Crystal; Space group; Method; Calculated band gap with spin-orbit coupling [eV]
hexagonal Ba2Au3Sn6; #189; DFT-r2SCAN; 0.00